Computed values

r2SCAN with HSE06 band edges gives the H interstitial in tetragonal yttrium oxyfluoride [P4/nmm] a (+/−) CTL above the VBM of 3.53 eV and a (+/−) CTL below the CBM of 3.10 eV. r2SCAN with HSE06 band edges gives the H interstitial in low-temperature Ru₂Ge₃ a (+/0) CTL above the VBM of 0.86 eV and a (+/0) CTL below the CBM of 0.01 eV. HSE predicts that an O vacancy in calcium peroxide (CaO₂) [C2/c] has a (0/2−) CTL above the VBM of 2.51 eV and a (0/2−) CTL below the CBM of 2.66 eV. r2SCAN+rVV10 with HSE06 band edges gives a S antisite on the Se site in Mg₄TeSe₂S [P4̄m2] a (+/0) CTL above the VBM of 0.05 eV and a (+/0) CTL below the CBM of 2.81 eV. HSE predicts that the H interstitial in barium titanate (BaTiO₃) [C222₁] (remark: further charges may be stable) has a (+/0) CTL above the VBM of 3.51 eV and a (+/0) CTL below the CBM of 0.09 eV. r2SCAN+rVV10 with HSE06 band edges predicts that the N interstitial in 2H-tungsten disulfide has a (0/−) CTL above the VBM of 0.67 eV and a (0/−) CTL below the CBM of 0.91 eV. HSE gives interstitial O in Hf2ON2 [I4/mmm] (remark: further charges may be stable) a (0/2−) CTL above the VBM of 1.91 eV and a (0/2−) CTL below the CBM of 1.11 eV. r²SCAN gives the complex formed by N incorporated on the Se sublattice and Ta incorporated on the W sublattice in 2H-tungsten diselenide [P6₃/mmc] a (0/−) CTL above the VBM of 0.26 eV and a (−/2−) CTL above the VBM of 0.69 eV. r²SCAN predicts that the complex formed by Lu incorporated on the Hf sublattice and S incorporated on the O sublattice in baddeleyite-type hafnium oxide (remark: Lu_Hf–S_O(+7) may not be converged; the host may rearrange around Lu_Hf–S_O(+5); Lu_Hf–S_O(+5) may not be converged; a level of Lu_Hf–S_O may be missing) has a (7+/5+) CTL above the VBM of -0.29 eV. HSE gives the H interstitial in HgCd₂S₃ [Cmc2₁] a (+/0) CTL above the VBM of 1.60 eV and a (+/0) CTL below the CBM of 0.01 eV. r2SCAN with HSE06 band edges gives a F antisite on the S site in NdSF [P4/nmm] (remark: further charges may be stable; 4f levels left out) a (+/0) CTL above the VBM of 2.13 eV and a (+/0) CTL below the CBM of 0.02 eV. HSE gives Mn incorporated on the Rh sublattice in ZnRh₂Se₄ [Fd3̄m] a (+/0) CTL above the VBM of 0.23 eV, a (+/0) CTL below the CBM of 1.11 eV, a (0/−) CTL above the VBM of 0.60 eV and a (0/−) CTL below the CBM of 0.73 eV. DD-RSH-CAM gives F incorporated on the O sublattice in C₅H₅AgClN₃O₃ [P2₁2₁2] (Wyckoff 4c, x = 0.13, y = 0.4, z = 0.53) a (+/0) CTL above the VBM of 1.29 eV, a (+/0) CTL below the CBM of 4.26 eV, a (0/−) CTL above the VBM of 1.92 eV and a (0/−) CTL below the CBM of 3.63 eV. r²SCAN predicts that the complex formed by In incorporated on the Sn sublattice and In incorporated on the Sn sublattice in cassiterite (tin dioxide) has a (−/2−) CTL above the VBM of 0.43 eV. r2SCAN+rVV10 with HSE06 band edges gives Li incorporated on the Zn sublattice in Cd₇ZnTe₈ [F4̄3m] a (0/−) CTL above the VBM of 0.08 eV and a (0/−) CTL below the CBM of 1.53 eV. r²SCAN gives F incorporated on the O site in amorphous O-Ti (33.3 at.% Ti, balance O) (mean value for the sites sampled) (remark: the same calculation in HSE06 failed its lab check; a learned potential made the glass) a (+/0) CTL above the VBM of 2.87 eV, a (0/−) CTL above the VBM of 2.88 eV and a (+/−) CTL above the VBM of 2.88 eV. PBE0 gives the complex formed by La incorporated on the Hf sublattice and Sr incorporated on the Hf sublattice in HZO (HfZrO₄) [Pc] (long-range-ordered alloy) (remark: the host may rearrange around La_Hf–Sr_Hf(-1)) a (0/−) CTL above the VBM of 1.36 eV and a (−/3−) CTL above the VBM of 1.77 eV. r2SCAN+rVV10 with HSE06 band edges predicts that Li on Ca's site in Ba2CaBi2 [Cmc21] has a (0/−) CTL above the VBM of 0.06 eV and a (0/−) CTL below the CBM of 1.31 eV. r2SCAN+rVV10 with HSE06 band edges predicts that Al incorporated on the Zn sublattice in CdZn₄Te₄Se [Imm2] (Wyck. 4d, x/a = 0, y/b = 0.4, z/c = 0.03) has a (+/0) CTL above the VBM of 2.01 eV and a (+/0) CTL below the CBM of 0.02 eV. HSE predicts that Au on Si's site next to N on Si's site in diamond cubic Si [Fd-3m] (remark: at or just beyond a band edge in HSE06) has a (−/2−) CTL above the VBM of 1.17 eV and a (−/2−) CTL below the CBM of -0.03 eV. HSE predicts that a Cu antisite on the Nb site in sulvanite Cu₃NbTe₄ has a (0/−) CTL above the VBM of 0.54 eV, a (0/−) CTL below the CBM of 0.98 eV, a (−/2−) CTL above the VBM of 1.02 eV and a (−/2−) CTL below the CBM of 0.50 eV. r2SCAN with HSE06 band edges gives a Zr antisite on the Ba site in Ba₂ZrTiO₆ [Fm3̄m] (remark: further charges may be stable) a (2+/+) CTL above the VBM of 3.68 eV. DD-RSH-CAM gives O vacancy in Na2BeSiO4 [P21/c] (site 4e at 0.06 0.24 0.38) (remark: further charges may be stable) a (2+/+) CTL above the VBM of 4.93 eV, a (2+/+) CTL below the CBM of 4.35 eV, a (+/0) CTL above the VBM of 5.01 eV and a (+/0) CTL below the CBM of 4.27 eV. HSE gives an Al antisite on the N site in rock-salt aluminum nitride (remark: further charges may be stable) a (+/0) CTL above the VBM of 3.21 eV, a (+/0) CTL below the CBM of 2.85 eV, a (0/−) CTL above the VBM of 3.41 eV, a (0/−) CTL below the CBM of 2.65 eV, a (−/2−) CTL above the VBM of 3.87 eV and a (−/2−) CTL below the CBM of 2.19 eV.